Calculated properties

Within r2SCAN meta-GGA, the nickel indium silicide Ni9InSi2 in P4/mmm, #123 is found to have an E_hull of 34 meV atom⁻¹, an atomization energy per atom of 4.76 eV/atom, a density of states at the Fermi level of 0.64 per eV per atom, a bare electronic specific heat coefficient γ of 18.0 mJ/(mol K²) and a mass density of 8.69 g cm⁻³. Within r2SCAN+rVV10, CuHg2GaSe4 in I-42m is found to have an E_hull of 24 meV atom⁻¹, an atomization energy per atom of 2.81 eV/atom, a density of states at the Fermi level of 0.003 per eV per atom, a bare electronic specific heat coefficient γ of 0.064 mJ/(mol K²), a mass density of 7.05 g cm⁻³ and a formation energy E_f calculated with spin–orbit coupling (SOC) of -0.389 eV/atom. Within r2SCAN meta-GGA, intermetallic ScZr2Pt9 in P4/mmm, #123 is found to have an E_hull of 0.0 meV atom⁻¹, an atomization energy per atom of 6.68 eV/atom, a density of states at the Fermi level of 0.30 per eV per atom, a bare electronic specific heat coefficient γ of 8.5 mJ/(mol K²), a mass density of 17.06 g cm⁻³ and a formation energy E_f calculated with spin–orbit coupling (SOC) of -1.099 eV/atom. Within r2SCAN+rVV10, In2Te2S in Imm2, #44 is found to have a constant-volume heat capacity at 50 K of 59.0 J/(mol K), a constant-volume heat capacity at 100 K of 92.5 J/(mol K), a constant-volume heat capacity at 200 K of 113.5 J/(mol K), a constant-volume heat capacity at 298 K of 119.0 J/(mol K), a constant-volume heat capacity at 600 K of 123.5 J/(mol K) and a constant-volume heat capacity at 1000 K of 124.0 J/(mol K). Ti2Ag in I4/mmm was studied in r2SCAN meta-GGA, where its 50 K vibrational entropy equals 8.7 J/(mol K), its 100 K vibrational entropy equals 30.6 J/(mol K), its 200 K vibrational entropy equals 69.3 J/(mol K), its 298 K vibrational entropy equals 96.0 J/(mol K), its 600 K vibrational entropy equals 146.4 J/(mol K) and its 1000 K vibrational entropy equals 184.2 J/(mol K). Within PBEsol+DMFT, the palladium nickel phosphide PdNiP in P-62m, #189 is found to have a linear specific heat coefficient γ of 4.974 mJ/(mol K²). GaAl4As2Sb3 in I-4m2, #119 was studied in r2SCAN meta-GGA, where its min. optical phonon freq. at Γ (imag. as negative) equals 56.65 cm-1, its isotropically averaged linear thermal expansion coefficient (TEC) at 300 K equals 4.429 ppm/°C, its average Grüneisen parameter at 300 K equals 0.582, its heat capacity C_p at 300 K equals 227.2 J/(mol K) and its S(298.15 K) equals 320.3 J/(mol K). intermetallic YbPt3Ga2 in P6/mmm, #191 was studied in r2SCAN meta-GGA, where its E_hull equals 3 meV atom⁻¹, its atomization energy per atom equals 5.08 eV/atom, its density of states at the Fermi level equals 0.46 per eV per atom, its bare electronic specific heat coefficient γ equals 6.42 mJ/(mol K²), its mass density equals 14.08 g cm⁻³ and its formation energy E_f calculated with spin–orbit coupling (SOC) equals -0.926 eV/atom. Within r2SCAN meta-GGA, the scandium palladium gallium silicide Sc3PdGa3Si2 in P-62m, #189 is found to have an E_hull of 22 meV atom⁻¹, an atomization energy per atom of 4.54 eV/atom, a density of states at the Fermi level of 0.41 per eV per atom, a bare electronic specific heat coefficient γ of 8.73 mJ/(mol K²) and a mass density of 5.54 g cm⁻³. Within PBEsol+DMFT, intermetallic Ni3Pt in P63/mmc, #194 (in the unit cell of Ni3Fe) is found to have a linear specific heat coefficient γ of 30.988 mJ/(mol K²). intermetallic Ta3Cr in P4/mmm, #123 was studied in PBEsol+DMFT, where its linear specific heat coefficient γ equals 14.236 mJ/(mol K²). Within r2SCAN meta-GGA, intermetallic HfCuAu in I4mm, #107 is found to have an E_hull of 64 meV atom⁻¹, an atomization energy per atom of 4.93 eV/atom, a density of states at the Fermi level of 0.32 per eV per atom, a bare electronic specific heat coefficient γ of 2.25 mJ/(mol K²), a mass density of 14.57 g cm⁻³ and a formation energy E_f calculated with spin–orbit coupling (SOC) of -0.391 eV/atom. Within r2SCAN+rVV10, non-crystalline HfO2-Al2O3 (32.5 mol% Al2O3, balance HfO2) (remark: a learned potential made the glass) is found to have a vibrational entropy (300 K) of 2.03 k_B per atom and a ZPVE of 78.0 meV atom⁻¹. Within r2SCAN meta-GGA, intermetallic Zr6Ru5Pd in Immm, #71 is found to have an E_hull of 39 meV atom⁻¹, an atomization energy per atom of 6.48 eV/atom, a density of states at the Fermi level of 0.66 per eV per atom, a bare electronic specific heat coefficient γ of 18.7 mJ/(mol K²) and a mass density of 9.16 g cm⁻³. intermetallic La2MgGa in P4/mmm, #123 was studied in r2SCAN meta-GGA, where its E_hull equals 53 meV atom⁻¹, its atomization energy per atom equals 3.48 eV/atom, its density of states at the Fermi level equals 0.80 per eV per atom, its bare electronic specific heat coefficient γ equals 7.56 mJ/(mol K²) and its mass density equals 5.30 g cm⁻³. Within PBEsol+DMFT, intermetallic NbPt3 in Pm-3m, #221 is found to have a linear specific heat coefficient γ of 17.784 mJ/(mol K²). Within r2SCAN meta-GGA, Ba2Pt5Ag5 in Pmmm is found to have an E_hull of 28 meV atom⁻¹, an atomization energy per atom of 4.33 eV/atom, a density of states at the Fermi level of 0.30 per eV per atom, a bare electronic specific heat coefficient γ of 8.4 mJ/(mol K²), a mass density of 12.06 g cm⁻³ and a formation energy E_f calculated with spin–orbit coupling (SOC) of -0.401 eV/atom. the yttrium copper silicide Y3Cu4Si4 in Immm, #71 was studied in r2SCAN meta-GGA, where its constant-volume heat capacity at 50 K equals 60 J/(mol K), its constant-volume heat capacity at 100 K equals 152 J/(mol K), its constant-volume heat capacity at 200 K equals 229 J/(mol K), its constant-volume heat capacity at 298 K equals 252 J/(mol K), its constant-volume heat capacity at 600 K equals 268 J/(mol K) and its constant-volume heat capacity at 1000 K equals 272 J/(mol K). Within r2SCAN meta-GGA, the lanthanum rhodium copper silicide La3Rh2Cu2Si4 in Immm, #71 is found to have an E_hull of 76 meV atom⁻¹, an atomization energy per atom of 5.27 eV/atom, a density of states at the Fermi level of 0.62 per eV per atom, a bare electronic specific heat coefficient γ of 15.9 mJ/(mol K²) and a mass density of 6.64 g cm⁻³. Within r2SCAN+rVV10, the copper indium telluride CuIn5Te8 in P-42m, #111 is found to have a constant-volume heat capacity at 50 K of 179 J/(mol K), a constant-volume heat capacity at 100 K of 280 J/(mol K), a constant-volume heat capacity at 200 K of 329 J/(mol K), a constant-volume heat capacity at 298 K of 340 J/(mol K), a constant-volume heat capacity at 600 K of 347 J/(mol K) and a constant-volume heat capacity at 1000 K of 349 J/(mol K). NiAs-type VP in P63/mmc was studied in r2SCAN meta-GGA, where its E_hull equals 0.0 meV atom⁻¹, its atomization energy per atom equals 4.95 eV/atom, its density of states at the Fermi level equals 0.38 per eV per atom, its bare electronic specific heat coefficient γ equals 1.80 mJ/(mol K²) and its mass density equals 4.86 g cm⁻³. When it is measured, the density is 4.7 g/cm³ (hexagonal). intermetallic NiPd3Zn12 in P4/mmm, #123 was studied in r2SCAN meta-GGA, where its E_hull equals 28 meV atom⁻¹, its atomization energy per atom equals 2.47 eV/atom, its density of states at the Fermi level equals 0.29 per eV per atom, its bare electronic specific heat coefficient γ equals 11.0 mJ/(mol K²) and its mass density equals 8.91 g cm⁻³. Within r2SCAN meta-GGA, the cobalt nickel copper germanide CoNiCuGe2 in Pmma, #51 is found to have an E_hull of 24 meV atom⁻¹, an atomization energy per atom of 4.33 eV/atom, a density of states at the Fermi level of 0.41 per eV per atom, a bare electronic specific heat coefficient γ of 4.90 mJ/(mol K²) and a mass density of 8.52 g cm⁻³. Within r2SCAN meta-GGA, MgPt2Sn2 in Pmmn is found to have an E_hull of 52 meV atom⁻¹, an atomization energy per atom of 4.55 eV/atom, a density of states at the Fermi level of 0.29 per eV per atom, a bare electronic specific heat coefficient γ of 3.40 mJ/(mol K²), a mass density of 10.96 g cm⁻³ and a formation energy E_f calculated with spin–orbit coupling (SOC) of -0.596 eV/atom. Within r2SCAN+rVV10, the lanthanum yttrium selenide LaYSe3 in Pnma, #62 is found to have a 50 K vibrational entropy of 22.0 J/(mol K), a 100 K vibrational entropy of 71.5 J/(mol K), a 200 K vibrational entropy of 145.0 J/(mol K), a 298 K vibrational entropy of 192.0 J/(mol K), a 600 K vibrational entropy of 277.5 J/(mol K) and a 1000 K vibrational entropy of 341.0 J/(mol K). Within r2SCAN meta-GGA, intermetallic PtAgAu2 in P4/mmm, #123 is found to have an E_hull of 25 meV atom⁻¹, an atomization energy per atom of 3.88 eV/atom, a density of states at the Fermi level of 0.36 per eV per atom, a bare electronic specific heat coefficient γ of 3.40 mJ/(mol K²), a mass density of 17.22 g cm⁻³ and a formation energy E_f calculated with spin–orbit coupling (SOC) of -0.021 eV/atom. Within r2SCAN meta-GGA, DyTiO3Cl in C2/m, #12 is found to have a 50 K vibrational entropy of 10.2 J/(mol K), a 100 K vibrational entropy of 36.6 J/(mol K), a 200 K vibrational entropy of 90.0 J/(mol K), a 298 K vibrational entropy of 133.2 J/(mol K), a 600 K vibrational entropy of 225.0 J/(mol K) and a 1000 K vibrational entropy of 298.2 J/(mol K). the titanium tantalum aluminum carbide TiTaAlC in P63mc, #186 was studied in PBEsol+DMFT, where its linear specific heat coefficient γ equals 2.820 mJ/(mol K²). intermetallic YMg2Ru in Cmcm, #63 was studied in r2SCAN meta-GGA, where its E_hull equals 47 meV atom⁻¹, its atomization energy per atom equals 3.61 eV/atom, its density of states at the Fermi level equals 0.59 per eV per atom, its bare electronic specific heat coefficient γ equals 5.60 mJ/(mol K²) and its mass density equals 4.64 g cm⁻³. Within r2SCAN meta-GGA, ZnCN2 in I-42d is found to have a constant-volume heat capacity at 50 K of 13.2 J/(mol K), a constant-volume heat capacity at 100 K of 30.8 J/(mol K), a constant-volume heat capacity at 200 K of 53.6 J/(mol K), a constant-volume heat capacity at 298 K of 65.6 J/(mol K), a constant-volume heat capacity at 600 K of 82.8 J/(mol K) and a constant-volume heat capacity at 1000 K of 91.2 J/(mol K). the yttrium cobalt antimonide YCo4Sb2 in P42/mnm, #136 was studied in r2SCAN meta-GGA, where its E_hull equals 227 meV atom⁻¹, its atomization energy per atom equals 4.22 eV/atom, its density of states at the Fermi level equals 0.46 per eV per atom, its bare electronic specific heat coefficient γ equals 7.63 mJ/(mol K²), its mass density equals 8.12 g cm⁻³ and its formation energy E_f calculated with spin–orbit coupling (SOC) equals -0.198 eV/atom. intermetallic CoNiCu4 in P4/mmm, #123 was studied in PBEsol+DMFT, where its linear specific heat coefficient γ equals 38.040 mJ/(mol K²).